Calculated properties

CaN2 (calcium diazenide) (I4/mmm) by DFT (r2SCAN) → unit-cell volume 77.40 Å³, number of atoms in the cell 6, volume per atom 12.90 Å³
TiP2S6 (R3) by optB88-vdW → unit-cell volume (hexagonal axes) 598.7 Å³, number of formula units Z 3, volume per atom 22.17 Å³
HfZr2GeO8 (P-42m) by DFT (r2SCAN) → unit-cell volume 129.3 Å³, number of atoms in the cell 12
Hg3Zn3SeTe5 (P3m1) by DFT (r2SCAN) → unit-cell volume (12 atoms) 371.6 Å³
NiAs-type SnCu (P63/mmc) by DFT (PBEsol) → unit-cell volume (4 atoms) 73.17 Å³
MoP2 (molybdenum diphosphide) (Cmc21) by hybrid DFT (HSE06) → unit-cell volume (12 atoms) 172.7 Å³
CrB-type HfNi by PET-OMat-S (machine-learned potential) → unit-cell volume 129.6 Å³, number of formula units Z 4
InAl2P3 (P3m1) by DFT (PBE) → unit-cell volume (6 atoms) 136.1 Å³
Sr2AgZn (Amm2) by DFT (PBEsol) → unit-cell volume 242.3 Å³, number of formula units Z 2
MgCd3Sc6Ag2 (I4mm) by MACE-MPA-0 (machine-learned potential) → unit-cell volume 521.3 Å³, number of atoms in the cell 24
ZrTeSe2 (Pm) by r²SCAN+rVV10 → unit-cell volume (Z = 2) 208.0 Å³
zinc-blende GaAs (F-43m) by r²SCANh → unit-cell volume (8 atoms) 180.9 Å³
AgIrAu10 (P-1) by DFT (r2SCAN) → unit-cell volume (12 atoms) 206.4 Å³
Li4ZnAs2 (Pmn21) by r²SCAN+rVV10 → unit-cell volume 215.5 Å³, number of formula units Z 2, volume per atom 15.39 Å³
MgFeO3 (R-3) by PET-OMat-S (machine-learned potential) → unit-cell volume (hexagonal axes, 30 atoms) 312.6 Å³
CePd2Sn2 (P21/m) by DFT (r2SCAN) → unit-cell volume 224.9 Å³, number of atoms in the cell 10
ordered MgYCuAs1.5P0.5 (Cm) by DFT (r2SCAN) → unit-cell volume 402.3 Å³, number of atoms in the cell 20
ZrSn2S3Se3 (R3) by rev-vdW-DF2 → unit-cell volume (hexagonal axes, Z = 3) 673.3 Å³
Ba3TaSn2O9 (P4/mmm) by DFT (PBE) → unit-cell volume 224.9 Å³, number of formula units Z 1, volume per atom 14.99 Å³
Ni2AuPb (Fm-3m) by BEEF-vdW → unit-cell volume 259.7 Å³, number of atoms in the cell 16, volume per atom 16.23 Å³
NiAgSn8 (C222) by DFT (r2SCAN) → unit-cell volume (Z = 2) 483.3 Å³
beta-yttrium pyrosilicate (C2/m) by vdW-DF3-opt2 → unit-cell volume (22 atoms) 288.5 Å³, volume per atom 13.11 Å³
ordered CaPd2Ge1.5Si0.5 (P-4m2) by DFT (r2SCAN) → unit-cell volume 184.3 Å³, number of atoms in the cell 10
SnTe2Se (Cmcm) by r²SCAN+rVV10 → unit-cell volume (Z = 4) 488.5 Å³, volume per atom 30.53 Å³